With r2SCAN, we obtain for Ca$_2$Sc$_4$P$_3$O$_2$ [I4/mmm] a worst-axis ρ$_{0λ}$ of 217 ×10⁻¹⁶ Ω m².
Calculations on ScZnIn [P63mc] with r2SCAN yield a worst-axis ρ$_{0λ}$ of 87.5 ×10⁻¹⁶ Ω m².
Calculations on Ca4Au3Sn [Pmm2] with r2SCAN yield a worst-axis ρ$_{0λ}$ of 40.5 ×10⁻¹⁶ Ω m².
With r2SCAN, we obtain for Ti$_4$CuAu [P4/mmm] a worst-axis ρ$_{0λ}$ of 36.7 ×10⁻¹⁶ Ω m².